{"compound": "BaPd3Ag2", "space_group": "P6/mmm", "method": "r2SCAN", "abs(CQ) for Pd [MHz]": 122, "highest NQR transition frequency for Pd [MHz]": 35.0, "principal component of the electric field gradient at the silver site [×10²¹ V/m²]": -12.7, "EFG asymmetry parameter η at the Ag site": 0.00}
{"compound": "hexagonal Sc₃CoIn₃Sn₂", "space_group": "P6̄2m, #189", "method": "r2SCAN", "abs(CQ) for Co [MHz]": 41.5, "highest NQR transition frequency for Co [MHz]": 8.90, "principal component of the electric field gradient at the indium site [×10²¹ V/m²]": -13.1, "EFG asymmetry parameter η at the In site": 0.13, "abs(CQ) for In [MHz]": 245, "highest NQR transition frequency for In [MHz]": 40.8}